DFT results

rhombohedral La2IrAu in No. 166 by DFT (r2SCAN) => modulus of rigidity 26.0 GPa, tensile modulus 68.9 GPa, Poisson coefficient 0.32, mass density 9.89 g/cm3, incompressibility K 65.0 GPa, AU 0.85
tetragonal ScTi3Co4 in No. 123 by DFT (r2SCAN) => d ln μ/d ln V of the magnetic moment μ 1.78, incompressibility K 145 GPa
crystalline W3TiN4 on hafnium silicate, with 4.5 interfacial O atoms per nm² by r2SCAN with HSE06 band edges (remark: a learned potential made the glass; doubtful) => barrier height ΦBp 3.715 eV
C2H2N8O3Pb in C2/c by r2SCAN+rVV10 => formation energy per atom -0.08 eV per atom
tetragonal FeCo8 in No. 139 by PBEsol+DMFT at 600 K with a fixed double counting => magnetic-ion contribution to the states at the poorer edge of the DMFT gap (0 if there is no gap or a wide band sets it) 0.00 %
cubic YCo4Zn in No. 216 by DFT (r2SCAN) => average QTAIM atomic volume of Y 13.4 Å3, average QTAIM atomic volume of Co 13.8 Å3, average QTAIM atomic volume of Zn 14.5 Å3
RhPt5Sn2 in Pbam by DFT (r2SCAN) => resistivity × MFP, worst axis 25.4 ×10⁻¹⁶ Ω m²
monoclinic Si2Se3S in No. 8, hole transport by HSE06 + spin-orbit coupling => 300 K Seebeck coefficient when doped to 1e+18 carriers per cubic centimeter 616 μV/K, 300 K Seebeck coefficient when doped to 1e+19 carriers per cubic centimeter 418 μV/K, 300 K Seebeck coefficient when doped to 1e+20 carriers per cubic centimeter 229 μV/K, 300 K Seebeck coefficient when doped to 1e+21 carriers per cubic centimeter 72 μV/K
monoclinic Sc4TeS5 in No. 12 by DFT (r2SCAN) => average volume per atom 23.5 Å³/atom
H-type lanthanum disilicate in No. 2 by DFT (r2SCAN) => centroid of the La-projected phonon DOS 130 cm-1, centroid of the Si-projected phonon DOS 590 cm-1, centroid of the O-projected phonon DOS 469 cm-1
orthorhombic Sr3AlP3 in No. 64, P-on-Al antisite defect, in the growth that favours it most by r2SCAN+rVV10 with HSE06 band edges (remark: further charges may be stable) => E_form at the VBM (q = +2) -0.35 eV, E_form at the VBM (q = +1) 0.64 eV, E_form at the VBM (q = 0) 1.52 eV, E_form at the VBM (q = -1) 3.15 eV, E_form at the VBM (q = -2) 4.96 eV
monoclinic C12H14Cl2 in No. 14 by r2SCAN+rVV10 => electron effective mass m* 1.40 m_e
orthorhombic LaAgAs2 in No. 42 by DFT (r2SCAN) => ħω_p (intraband, unscreened) 3.00 eV, minimum Drude plasma frequency over polarization directions 0.69 eV, lowest plasmon excitation energy 13.80 eV, fraction of incident sunlight absorbed by an opaque specimen 55 %, light transmittance τv of a 10 nm layer 28 %, hyperbolic window width 0.42 eV
monoclinic Cs3Sc2As3 in No. 11 by r2SCAN+rVV10 => E above hull 17 meV atom⁻¹, cohesion energy 3.53 eV per atom, mass density 4.12 g/cm3
hexagonal LuNiPb in No. 189 by DFT (r2SCAN) => principal EFG component Vzz at the Lu site -7.84 ×10²¹ V/m², ηQ(Lu) 0.49, magnitude of the Lu quadrupole coupling constant 661 MHz, highest pure quadrupole resonance frequency of lutetium 138 MHz, principal EFG component Vzz at the Pb site -20.0 ×10²¹ V/m², ηQ(Pb) 0.55
V4W4Mo3 in I4/mmm by DFT (r2SCAN) => plasma frequency ωp 6.43 eV, RMS Fermi velocity 6.85 ×10⁵ m/s, interconnect figure of merit ρλ 8.91 ×10⁻¹⁶ Ω m², minimum plasma energy ħω_p 5.64 eV, maximum Drude plasma frequency 6.80 eV, electrical resistivity times electron mean free path (ρ·λ) for transport along the best axis 7.98 ×10⁻¹⁶ Ω m²